r2SCAN+rVV10 run on 1T-TiS2 finished: Debye temperature of the mean phonon frequency = 450 K, widest phonon gap = 0 cm-1; vs experiment: Debye temperature 234 K (calorimetric, from T^3 term below 7 K, low-temperature heat capacity)